Q: What does DFT-r2SCAN give for KH3PO3F (space group P21/c)?
A: The unit-cell volume is 445.0 Å³, the number of atoms in the cell is 36 and the volume per atom is 12.36 Å³.

Task: estimate the PET-OMAD-S (machine-learned potential) result for MgPb4S3Se2 (space group I4mm).
Answer: unit-cell volume (Z = 2) 507.8 Å³

Q: What does r2SCAN+D3(BJ)-ATM give for BaO4I2 (space group Ccce)?
A: The unit-cell volume (Z = 4) is 583.6 Å³ and the volume per atom is 20.84 Å³.

Task: estimate the DFT-PBEsol result for RhGe (space group Pnma).
Answer: unit-cell volume 119.2 Å³ and number of atoms in the cell 8

Task: estimate the B3LYP result for CsCl-type MgY.
Answer: unit-cell volume (2 atoms) 55.94 Å³

Q: What does DFT-r2SCAN give for Pb2VLiO6 (space group R3)?
A: The unit-cell volume (hexagonal axes, 30 atoms) is 378.2 Å³ and the volume per atom is 12.61 Å³.

Q: What does SevenNet-0 (machine-learned potential) give for RhHfP (space group Pnma)?
A: The unit-cell volume is 183.3 Å³ and the number of atoms in the cell is 12.

Q: What does MACE-MPA-0 (machine-learned potential) give for CoFeEuP2 (space group I-4m2)?
A: The unit-cell volume is 147.8 Å³, the number of atoms in the cell is 10 and the volume per atom is 14.78 Å³.

Q: What does DFT-PBEsol give for ZnMg2O3 (space group Immm)?
A: The unit-cell volume is 113.7 Å³ and the number of atoms in the cell is 12.

Task: estimate the DFT-r2SCAN result for Li2PbF6 (lithium hexafluoroplumbate) (space group P-31m).
Answer: unit-cell volume 101.1 Å³ and number of formula units Z 1

Q: What does DFT-r2SCAN give for BaV2TeO8 (space group P21/c)?
A: The unit-cell volume is 722.9 Å³, the number of atoms in the cell is 48 and the volume per atom is 15.06 Å³.

Task: estimate the r2SCAN+rVV10 result for orthorhombic bismuth selenide (space group Pnma).
Answer: unit-cell volume (20 atoms) 569.0 Å³

Q: What does HSE12s give for In2AlAs3 (space group Cm)?
A: The unit-cell volume is 267.4 Å³ and the number of atoms in the cell is 12.

Task: estimate the DFT-PBE result for Ba5Cd2Sb4O2 (space group C2/m).
Answer: unit-cell volume 795.3 Å³, number of atoms in the cell 26 and volume per atom 30.59 Å³

Q: What does MACE-MPA-0 (machine-learned potential) give for Cr2ZrHf2N5 (space group R3m)?
A: The unit-cell volume (hexagonal axes, Z = 3) is 317.9 Å³.

Q: What does DFT-PBEsol give for InCu2Ba (space group R-3m)?
A: The unit-cell volume (hexagonal axes) is 290.8 Å³, the number of atoms in the cell is 12 and the volume per atom is 24.23 Å³.

Task: estimate the revPBE result for Mo3Ni2O8 (space group P63mc).
Answer: unit-cell volume 293.5 Å³ and number of formula units Z 2

Q: What does DFT-r2SCAN give for AgC2N5 (space group P21/c)?
A: The unit-cell volume is 413.1 Å³ and the number of atoms in the cell is 32.

Q: What does r2SCAN+D3(BJ) give for Ba2Bi2O7 (space group Imma)?
A: The unit-cell volume (44 atoms) is 716.3 Å³ and the volume per atom is 16.28 Å³.

Q: What does MACE-MPA-0 (machine-learned potential) give for Zr2Al (space group I4/mcm)?
A: The unit-cell volume (12 atoms) is 251.4 Å³.

Task: estimate the r2SCAN+rVV10 result for RbCsCl (space group P4/nmm).
Answer: unit-cell volume (Z = 2) 336.9 Å³ and volume per atom 56.15 Å³

Q: What does rev-vdW-DF2 give for CCl2F2 (dichlorodifluoromethane) (space group Fdd2)?
A: The unit-cell volume is 760.1 Å³ and the number of atoms in the cell is 40.

Task: estimate the DFT-PBEsol result for ZrTiN2 (space group P-6m2).
Answer: unit-cell volume (4 atoms) 42.21 Å³

Q: What does optB86b-vdW give for Hf4Si2CO (space group P-3m1)?
A: The unit-cell volume (8 atoms) is 119.9 Å³.